Computed values

Formula, Symmetry, Functional, Result
In2AlP2Sb, P3m1, PET-OMAD-S (machine-learned potential), unit cell volume 157.8 Å³; number of atoms in the cell 6
NaLiSiF₆, P3̄1c, r2SCAN, unit-cell volume 200.0 Å³; number of atoms in the cell 18; volume per atom 11.11 Å³
AgInSe2O8, C2/m, r2SCAN, volume of the unit cell 350.3 Å³; number of formula units Z 2; volume per atom 14.60 Å³
Cs₂Ag₂CdCl₆, R3̄m, r²SCAN+rVV10, "volume of the unit cell (hexagonal axes, Z = 3) 994.3 Å³; volume per atom 30.13 Å³"
CuAu-ordered AlGaN2, P-4m2, revPBE, unit cell volume (4 atoms) 46.37 Å³; volume per atom 11.59 Å³
Li3Co2GaO6, P-3m1, r²SCAN+U, unit-cell volume 98.76 Å³; number of atoms in the cell 12; volume per atom 8.230 Å³
Ga₂Al₂P₃As, Pm, PET-MAD-S 1.6 (machine-learned potential), cell volume V 335.6 Å³; number of formula units Z 2
ZrTaC₂, Imma, PBEsol, volume of the unit cell (32 atoms) 375.4 Å³
YSb₃Te₆, P2₁/m, r²SCAN+rVV10, volume of the unit cell 666.0 Å³; number of formula units Z 2; volume per atom 33.30 Å³
MgCd7Si4, P-43m, PBEsol, unit-cell volume 256.1 Å³; number of formula units Z 1
Ti₆GaSn₂, P6̄2m, HSE06, unit-cell volume (9 atoms) 161.5 Å³; volume per atom 17.95 Å³
W₂CoAl₃, R3̄m, r2SCAN, unit cell volume (hexagonal axes) 243.6 Å³; number of atoms in the cell 18